Calculated properties

## Hf3O in P-31c
SevenNet-l3i5 (machine-learned potential) results
volume of the unit cell: 276.3 Å³
number of formula units Z: 4

## CsAgHfF6 in #149
TPSSh results
volume of the unit cell: 202.5 Å³
number of atoms in the cell: 9

## α-magnesium antimonide
GGA-PBEsol results
volume of the unit cell (5 atoms): 128.8 Å³
volume per atom: 25.75 Å³

## copper(I) fluoride in #216
revPBE+D3 results
volume of the unit cell (8 atoms): 114.0 Å³
volume per atom: 14.25 Å³

## CaNi3PdGa6 in Amm2
GGA-PBEsol results
volume of the unit cell: 330.7 Å³
number of formula units Z: 2

## RbK5AsBi in #187
SCAN+rVV10 results
volume of the unit cell: 333.8 Å³
number of formula units Z: 1

## BC2P in #17
PW91 results
volume of the unit cell (8 atoms): 68.12 Å³

## Ca3VN3 in Cmcm
r²SCAN results
volume of the unit cell (Z = 4): 443.0 Å³
volume per atom: 15.82 Å³

## Ga5Al3N7Sb in #156
r²SCAN results
volume of the unit cell (16 atoms): 209.2 Å³

## Zn2SSe in #115
PET-OMat-S+D3(BJ) (machine-learned potential) results
volume of the unit cell: 84.07 Å³
number of formula units Z: 1
volume per atom: 21.02 Å³

## pyrite-type copper ditelluride
LDA results
volume of the unit cell (Z = 4): 268.2 Å³

## Ca2Y4Sb3N2 in I4/mmm
r2SCAN+rVV10 results
volume of the unit cell (Z = 2): 544.9 Å³